band alignment in G0W0 (on r2SCAN's bands) predicts that the (11-20) surface of CdAlBiTe in R3m has a surface ionisation energy by G0W0 at the most stable face of 5.41 eV and a surface electron affinity by G0W0 of 4.62 eV. band alignment in G0W0 (on r2SCAN's bands) predicts that orthorhombic sodium selenate (011) in No. 70 has a surface ionisation energy by G0W0 at the most stable face of 7.78 eV and a surface electron affinity by G0W0 of 0.34 eV. band alignment in G0W0 (on r2SCAN's bands) predicts that the (0001) surface of Ba3V2O8 in R-3m has a surface ionisation energy by G0W0 at the most stable face of 5.86 eV and a surface electron affinity by G0W0 at the most stable face of -0.30 eV. band alignment in G0W0 (on r2SCAN's bands) predicts that tetragonal Ca3TiO5 (100) in No. 140 (remark: a learned potential puts a cut that couldn't be used 0.10 J/m² lower; the crystal distorts in a learned potential) has a surface ionisation energy by G0W0 at the most stable face of 3.63 eV and a surface electron affinity by G0W0 at the most stable face of -1.72 eV.